{"formula": "Ga4CaO7", "sg": "C2/c, #15", "xc": "r2SCAN0", "net moment [μB/formula unit]": 0.00}
{"formula": "BiCaLi", "sg": "Pnma, #62", "xc": "r2SCAN", "net moment [μB/formula unit]": 0.00}
{"formula": "BaV2O10As2", "sg": "Cc, #9", "xc": "r2SCAN+U", "remark": "the magnetic order is undecided", "net moment [μB/formula unit]": 0.00}
{"formula": "HfMgH4", "sg": "R3m, #160", "xc": "r2SCAN", "net moment [μB/formula unit]": 0.00}